ordered Mg$_{0.5}$Cd$_{0.5}$Te (P$\bar{4}$m2)
functional: MACE-MPA-0+D3(BJ) (machine-learned potential)
average volume per atom: 34.1 Å³/atom

C$_{14}$H$_9$BrO$_3$S (P2$_1$)
functional: r²SCAN+rVV10
average volume per atom: 10.7 Å³/atom